DFT results

According to r²SCAN+rVV10, a film of orthorhombic perovskite NaMgF3(001) on tetragonal MgF2(100) has a work of separation of 1.19 J m-2, a shortest nearest-neighbor distance across the interface of 1.95 angstrom and an interfacial dipole of -1.48 eV.
At the r²SCAN+rVV10 level, a film of hexagonal Nb2GaC(0001) on hexagonal ZnO(10-10) (remark: this method failed a lab check: work of separation) shows a work of separation of 3.19 J m-2.
According to r²SCAN+rVV10, Pnma Sb2Se3(100) on R3c BiFeO3(11-20) has a work of separation of 0.55 J m-2, a shortest nearest-neighbor distance across the interface of 2.15 angstrom and an interfacial dipole of -0.35 eV.
According to r²SCAN+rVV10, a film of hexagonal Ti2InN(0001) on hexagonal Mg(10-10), coincidence cell 2 has a work of separation of 2.98 J m-2, a shortest nearest-neighbor distance across the interface of 2.98 angstrom and a contact potential across the interface of 1.25 eV.
According to r²SCAN+rVV10, a film of C15 ScNi2(100) on tetragonal TeO2(100) (remark: this method failed a lab check: work of separation) has a work of separation of 4.07 J m-2.
According to r²SCAN+rVV10, a film of chalcopyrite CuInTe2(001) on tetragonal Bi2OS2(001) has a work of separation of 0.19 J m-2 and a shortest nearest-neighbor distance across the interface of 3.39 angstrom.
According to r²SCAN+rVV10, P63/mmc Zn(0001) on Pnma Sr3GeO(010) (remark: this method failed a lab check: work of separation) has a work of separation of 0.96 J m-2.
According to r²SCAN+rVV10, a film of rhombohedral RbLaS2(10-14) on hexagonal MoTe2(0001) has a work of separation of 0.333 J m-2, a shortest nearest-neighbor distance across the interface of 3.67 angstrom and an interfacial dipole of -0.305 eV.
According to r²SCAN+rVV10, Pm-3m MgAg(100) on Fm-3m PbSe(100) (remark: this method failed a lab check: work of separation) has a work of separation of 0.929 J m-2.
At the r²SCAN+rVV10 level, a film of cubic AlAs(110) on cubic AlP(110) shows a work of separation of 2.16 J m-2, a shortest nearest-neighbor distance across the interface of 2.36 angstrom and an interfacial dipole of 0.0238 eV.
At the r²SCAN+rVV10 level, a film of rhombohedral TlSbTe2(0001) on hexagonal MoSe2(0001) shows a work of separation of 0.259 J m-2, a shortest nearest-neighbor distance across the interface of 3.30 angstrom and an interfacial dipole of -0.447 eV.
At the r²SCAN+rVV10 level, Pnma LaYO3(100) on F-43m LiAlSi(110) shows a work of separation of 1.74 J m-2, a shortest nearest-neighbor distance across the interface of 1.85 angstrom and an interfacial dipole of -1.23 eV.
According to r²SCAN+rVV10, Ni(001) on V2O5(001) (shcherbinaite structure) (remark: this method failed a lab check: a work of adhesion's change between two substrates) has a work of separation of 1.42 J m-2, a W_adh (upper limit 2 × metal surface energy) of 1.42 J m-2 and a wetting angle of 121 degrees.
According to r²SCAN+rVV10, C2/c Bi2Ti4O11(100) on I-4 ZnAl2Se4(001) has a work of separation of 0.676 J m-2, a shortest nearest-neighbor distance across the interface of 1.72 angstrom and an interfacial dipole of -1.84 eV.
At the r²SCAN+rVV10 level, a film of orthorhombic Ir2Si(001) on orthorhombic In4Se3(100), coincidence cell 2 (remark: this method failed a lab check: work of separation) shows a work of separation of 1.96 J m-2.
At the r²SCAN+rVV10 level, a film of half-Heusler TaRuSb(110) on tetragonal CuInS2(110) shows a work of separation of 2.04 J m-2, a shortest nearest-neighbor distance across the interface of 2.36 angstrom and an interfacial dipole of -0.700 eV.
According to r²SCAN+rVV10, a film of tetragonal WB(001) on cubic TaC(100) has a work of separation of 4.20 J m-2, a shortest nearest-neighbor distance across the interface of 2.18 angstrom and a contact potential across the interface of 1.00 eV.
At the r²SCAN+rVV10 level, a film of tetragonal Si3Ge(210) [diamond structure (310)] on orthorhombic MgB4(001) shows a work of separation of 2.34 J m-2, a shortest nearest-neighbor distance across the interface of 1.99 angstrom and an interfacial dipole of 0.548 eV.
At the r²SCAN+rVV10 level, a film of tetragonal CaO2(001) on cubic GeTe(100) shows a work of separation of 0.65 J m-2, a shortest nearest-neighbor distance across the interface of 1.72 angstrom and an interfacial dipole of 0.16 eV.
According to r²SCAN+rVV10, a film of tetragonal YSi2(001) on fcc Cu(111), coincidence cell 4 has a work of separation of 2.62 J m-2, a shortest nearest-neighbor distance across the interface of 2.18 angstrom and a contact potential across the interface of -0.374 eV.
According to r²SCAN+rVV10, a film of SiC(111)B [F-43m] on hexagonal AlN(0001)A has a work of separation of 7.05 J m-2, a distance between the closest film and substrate atoms of 1.91 angstrom and an interfacial dipole of 0.57 eV.
At the r²SCAN+rVV10 level, P4/mmm NbRu(101) on Fm-3m TaN(100) shows a work of separation of 4.00 J m-2, a shortest nearest-neighbor distance across the interface of 2.17 angstrom and a contact potential across the interface of 1.32 eV.
At the r²SCAN+rVV10 level, R-3m PdCoO2(01-12) on F-43m BN(110) (remark: this method failed a lab check: work of separation) shows a work of separation of 0.98 J m-2.
At the r²SCAN+rVV10 level, a film of orthorhombic Sb2Se3(100) on tetragonal BaTiO3(100) shows a work of separation of 0.436 J m-2, a shortest nearest-neighbor distance across the interface of 2.63 angstrom and an interfacial dipole of -0.462 eV.